Computed values

trigonal Th2N2Se (P-3m1), at a temperature of 300 K by DFT-r2SCAN => median mean free path of heat carriers 59 nm, median heat-carrier speed 2.1 km/s, median relaxation time of heat-carrying phonons 29 ps
hexagonal Sc2N (P6_3mc), +3.6% equibiaxial strain in (11-20), other strain components zero by DFT-r2SCAN => lowest zone-centre optic mode frequency (negative when imaginary) 46.45 1/cm
NiU3O10 (P-1) by DFT-HSE06 => computed Eg^dir 3.41 eV, computed fundamental gap including spin–orbit effects 3.08 eV
tetragonal TaVSi (P4/nmm) by DFT-r2SCAN (remark: elastically unstable) => theoretical density 9.92 g/cc